Simulation summary

[DFT (r2SCAN)] Na6SnO5 [I4mm, #107]: volume = 13.1 Å³ per atom
[r²SCAN+U] FeCrO3 [R-3, #148], (10-11) face, O-terminated, with Fe beneath: surface energy = 2.11 J/m²
[r²SCAN with HSE06 band edges] Ca3AlP3 [Pnma, #62], P antisite on the Al site (P_Al): zero phonon line (electron capture at charge +1) = 0.84 eV, relaxation energy (electron capture at charge +1) = 0.51 eV, mean phonon energy (electron capture at charge +1) = 27 meV, lower bound on the Huang Rhys factor (electron capture at charge +1) = 18.8, classical barrier to nonradiative capture (electron capture at charge +1) = 0.05 eV
[DFT (r2SCAN)] MoO3 [R3c, #161], absolute temperature 300 K: lattice thermal conductivity (a) = 5.5 W/(m K), lattice thermal conductivity (b) = 5.5 W/(m K), lattice thermal conductivity (c) = 5.4 W/(m K)
[DFT (r2SCAN)] Ba3Pt8Zn [R3m, #160]: elastic constant (C11) = 157 GPa, elastic constant (C12) = 101 GPa, elastic constant (C13) = 75.0 GPa, elastic constant (C33) = 200 GPa, elastic constant (C44) = 27.5 GPa, elastic constant (C14) = 10.0 GPa
[DFT (r2SCAN)] CdC2H3PO3·H2O [Pmn2_1, #31] (remark: signs depend on the cell's orientation): second-harmonic coefficient (d33) = -1.03 pm/V, second-harmonic coefficient (d32) = 0.32 pm/V, second-harmonic coefficient (d31) = 0.21 pm/V
[DFT (r2SCAN)] Ba3Ni3Ga8 [Immm, #71]: mean Bader basin volume (Ba) = 26.6 Å³, mean Bader basin volume (Ni) = 17.4 Å³, mean Bader basin volume (Ga) = 20.8 Å³
[DFT (r2SCAN)] CdBeSe2 [Pna2_1, #33]: isochoric specific heat at 298 K = 0.318 J/(g K)
[DFT (r2SCAN)] CaPd2SiAs [I4mm]: nearest neighbours (Si–As) = 2.36 Å, nearest neighbours (Pd–Si) = 2.42 Å, nearest neighbours (Ca–As) = 3.16 Å
[DFT (r2SCAN)] AgZnAl4 [C2/m, #12]: elastic constant (C44) = 30.4 GPa, elastic constant (C55) = 38.7 GPa, elastic constant (C66) = 50.1 GPa, elastic constant (C15) = -12.9 GPa, elastic constant (C25) = -2.7 GPa, elastic constant (C35) = 14.2 GPa
[DFT (r2SCAN)] Ti4NiIr3 [I4/mmm, #139]: bulk modulus = 215 GPa
[r²SCAN and r²SCAN+rVV10] Zn2TeSe [R3m, #160]: highest polar longitudinal frequency = 238 cm-1
[DFT (r2SCAN)] Ba6Y2Al4O15 [P2/c, #13]: calculated least direct gap = 4.58 eV
[r²SCAN+rVV10 with HSE06 band edges] WSeS [P-6m2, #187], F atom occupying a S lattice site (F_S): emission width at 300 K (electron capture at charge +1) = 0.36 eV
[r²SCAN+U+rVV10] CsBiVI6 [P312, #149]: effective density of valence states at 300 K = 2.6e+20 per cm³, distance to the next valence band of its spin = 0.03 eV, distance to the valence top of the other spin = 0.80 eV
[r²SCAN shifted to the HSE06 gap] RbGa3(SeO3)2F6 [P6_3mc, #186]: refractive index at 589 nm (across c) = 1.66, refractive index at 589 nm (along c) = 1.58
[r²SCAN+rVV10] C14H16O5 [P-1, #2]: electrons per atom (filled shells, C 2p) = 2.7, band centre from the valence band top (filled shells, C 2p) = -4.57 eV, electrons per atom (filled shells, H 1s) = 0.6, band centre from the valence band top (filled shells, H 1s) = -5.04 eV, electrons per atom (filled shells, O 2p) = 4.5, band centre from the valence band top (filled shells, O 2p) = -3.55 eV
[r²SCAN with spin–orbit coupling] Hg2CdTe3 [Cc, #9] (remark: The undoped crystal's own electrons and holes change the coefficient by 10 μV/K or more up to 10¹⁹ per cm³ at 300 K, up to 10¹⁹ at 600 K and up to 10²⁰ at 900 K, and the second set's often at heavier doping and lower temperature too. Those values, of which some even have their sign reversed, hang on the gap, and on giving electrons and holes the same relaxation time. r2SCAN can close a real gap. HSE06 gives these bands a gap of 0.18 eV): undoped Seebeck coefficient (best conducting, 300 K) = -67 μV/K, undoped Seebeck coefficient (best conducting, 600 K) = -63 μV/K, undoped Seebeck coefficient (best conducting, 900 K) = -58 μV/K, undoped Seebeck coefficient (second, 300 K) = -67 μV/K, undoped Seebeck coefficient (second, 600 K) = -63 μV/K, undoped Seebeck coefficient (second, 900 K) = -57 μV/K
[DFT (PBEsol)] WC-type ZrTe, uniaxial strain ∥ [11-20]: +2.4%, transverse dimensions constant: density of states within about 0.2 eV of the Fermi level = 0.163 states/eV per atom, mean Fermi velocity = 2.877 10⁵ m/s, energy relative to the unstrained cell = 5.551 meV/atom, uniaxial stress, positive in tension = 3.164 GPa
[DFT (r2SCAN)] Ru2RhPt6 [C2/m, #12]: shear modulus = 102 GPa, Young's modulus = 272 GPa, Poisson ratio = 0.34, density = 18.5 g/cm³, hydrostatic bulk modulus = 281 GPa, universal anisotropy index = 0.33
[r²SCAN+rVV10] BaAgZnBi2 [I-4m2]: field gradient Vzz (Ba) = 2.80 ×10²¹ V/m², field gradient's asymmetry (Ba) = 0.00, quadrupole coupling size (Ba) = 16.0 MHz, highest NQR line (Ba) = 7.98 MHz, field gradient Vzz (Ag) = -0.69 ×10²¹ V/m², field gradient's asymmetry (Ag) = 0.00
[r²SCAN+rVV10] HfO2(010) (Pbca) deposited on GaP(110) (F-43m): work of separation = 1.51 J/m², shortest distance across = 1.93 Å, interface dipole = -0.516 eV
[r²SCAN+U] Fe17O18 [P-1, #2]: elastic constant (C45) = 2.5 GPa, elastic constant (C46) = 1.3 GPa, elastic constant (C56) = 3.4 GPa
[HSE06 with spin–orbit coupling] C9H9Br2CuN2 [C2/m, #12], holes (remark: The holes are so heavy that they may hop rather than move in bands, which the calculation assumes): Seebeck coefficient at 900 K (doping 1e+19 per cm³) = 578 μV/K, Seebeck coefficient at 900 K (doping 1e+20 per cm³) = 443 μV/K, Seebeck coefficient at 900 K (doping 1e+21 per cm³) = 247 μV/K
[r²SCAN+rVV10] CsKYb2P2 [P4mm], at 300 K: cubic forces at classical thermal displacements percent of harmonic = 22, four phonon percent of heat carrying phonons scattering = 25, tunnelling percent of conductivity = 7
[DFT (r2SCAN)] ZnAlON [Pmc21]: Frohlich binding (hole) = 138 meV, Frohlich binding (electron) = 71 meV
[r²SCAN+U] Fe3(PO4)2(OH)2 [P2_1/c, #14], absolute temperature 600 K: lattice thermal conductivity within one 100 nm grain (a) = 2.1 W/(m K), lattice thermal conductivity within one 100 nm grain (b) = 2.0 W/(m K), lattice thermal conductivity within one 100 nm grain (c) = 1.5 W/(m K)
[a dielectric-dependent hybrid with spin–orbit coupling] Ba0.5Pb0.5Hf0.25Ge0.75O3/KTaO3 heterojunction, pseudomorphic on KTaO3(001) (remark: this method failed a lab check: barrier for electrons): electron barrier from the first layer into the second = -0.059 eV
[BEEF-vdW] Ba3Sc2Cu2O5Te2 [I4/mmm]: lowest optical phonon at the zone centre (negative if imaginary) = 18.24 cm⁻¹
[r²SCAN+rVV10] Rb3Mg2I2Br5 [I4/mmm]: hole mass (in the ab plane) = 3.7 m_e, hole mass (along c) = 1.5 m_e
[DFT (r2SCAN)] La3Cu2AmO8 [P4mm, #99]: nearest neighbours (Cu–O) = 1.99 Å, nearest neighbours (Am–O) = 2.33 Å, nearest neighbours (La–O) = 2.36 Å
[HSE06+BSE] zircon-type LuAsO4 (remark: doubtful): binding energy of the lowest direct exciton = 0.935 eV